DFT results

* GaAl3O6 [R32]: PBEsol unit cell volume (hexagonal axes) 531.6 Å³, number of formula units Z 6
* Hg6SSe2Te3 [P3m1, trigonal]: PBEsol cell volume (Z = 1) 373.7 Å³
* antifluorite Na2O: HSEsol unit cell volume 162.7 Å³, number of formula units Z 4
* CaMn2O4 [Ama2, orthorhombic]: r2SCAN+U+rVV10 unit cell volume 299.0 Å³, number of atoms in the cell 28
* In2AlTeSe2 [Cm]: r2SCAN+D3(BJ) unit-cell volume 721.0 Å³, number of formula units Z 4, volume per atom 30.04 Å³
* HgS4Se2Zn5 [Cm, monoclinic]: Stillinger-Weber (force field) unit cell volume (Z = 2) 522.4 Å³
* Al4Au3Ga2La3 [Cm, monoclinic]: r2SCAN unit-cell volume 540.5 Å³, number of atoms in the cell 24, volume per atom 22.52 Å³
* Al2AsGaIn3P5 [Cm, monoclinic]: r2SCAN unit cell volume 559.0 Å³, number of formula units Z 2, volume per atom 23.29 Å³